DFT results

We ran r2SCAN+rVV10 on Sb₂S₃ [R-3m] and found that its volume of the conventional unit cell (hexagonal axes, Z = 3) is 365.4 Å³.
We ran SCAN on calcite-type MgCO₃ and found that its volume of the conventional unit cell (hexagonal axes, 30 atoms) is 274.3 Å³ and its volume per atom is 9.144 Å³.
We ran r2SCAN on LiBF₄ [P3₁21] and found that its volume of the conventional unit cell is 219.2 Å³ and its number of atoms in the cell is 18.
When MnZn [Pm-3m] is calculated with PW91, the volume of the conventional unit cell (2 atoms) is 26.67 Å³ and the volume per atom is 13.34 Å³.
When LiZn2GaS4 [I-42m] is calculated with PBEsol, the volume of the conventional unit cell is 309.0 Å³, the number of atoms in the cell is 16 and the volume per atom is 19.31 Å³.
When Ga₂AlAs₃ [Cm] is calculated with r2SCAN, the volume of the conventional unit cell (Z = 4) is 547.2 Å³ and the volume per atom is 22.80 Å³.
When Ir₂Pt [P-3m1] is calculated with r2SCAN, the volume of the conventional unit cell (3 atoms) is 43.71 Å³.
When Ni₆InSn₅ [R32] is calculated with r2SCAN, the volume of the conventional unit cell (hexagonal axes, Z = 3) is 613.6 Å³ and the volume per atom is 17.04 Å³.
We ran r2SCAN on K₃Y(BO₃)₂ [P-3m1] and found that its volume of the conventional unit cell (Z = 1) is 179.6 Å³.
When BaSrCuO3 [C2/m] is calculated with r2SCAN, the volume of the conventional unit cell is 377.0 Å³ and the number of atoms in the cell is 24.
When MoSi2-type Au₂Al [I4/mmm] is calculated with r2SCAN, the volume of the conventional unit cell (Z = 2) is 98.33 Å³.
We ran r2SCAN on Sr₂CrOsO₆ [R-3] and found that its volume of the conventional unit cell (hexagonal axes) is 355.8 Å³ and its number of formula units Z is 3.
When Ti₂Ge [I4/mmm] is calculated with r2SCAN, the volume of the conventional unit cell (12 atoms) is 193.9 Å³.
When ordered LaCoZn₀.₅Cd₀.₅ [P-3m1] is calculated with PBEsol, the volume of the conventional unit cell is 250.6 Å³ and the number of atoms in the cell is 12.
We ran SevenNet-l3i5 (machine-learned potential) on HgHfO3 [R-3c] and found that its volume of the conventional unit cell (hexagonal axes) is 400.1 Å³ and its number of atoms in the cell is 30.
We ran LAK on TaW₄Mo [P-3m1] and found that its volume of the conventional unit cell is 100.6 Å³, its number of atoms in the cell is 6 and its volume per atom is 16.77 Å³.